Computed values

Within strained cells' levels (r²SCAN, without spin-orbit coupling), CsKIn2Sb8 in C2, monoclinic is found to have an electron deformation potential of 1.8 eV. Within strained cells' levels (r²SCAN, without spin-orbit coupling), TlBiSe2 in R-3m (temperature: 600, bands: hse06, carriers: electrons, doping: 19) is found to have an electron deformation potential of 3.9 eV. CuGaSeS in Cc, monoclinic (temperature: 600, bands: hse06, carriers: electrons, doping: 19) was studied in strained cells' levels (r²SCAN, without spin-orbit coupling), where its electron deformation potential equals 6.9 eV. BaP4Te2 in Pnma, orthorhombic was studied in strained cells' levels (r²SCAN, without spin-orbit coupling), where its electron deformation potential equals 2.1 eV. half-Heusler LiAlSi was studied in strained cells' levels (r²SCAN, without spin-orbit coupling), where its electron deformation potential equals 2.8 eV. Within strained cells' levels (r²SCAN, without spin-orbit coupling), mercury sulfide in C2/c, monoclinic (temperature: 900, bands: hse06, carriers: electrons, doping: 19) is found to have an electron deformation potential of 1.3 eV.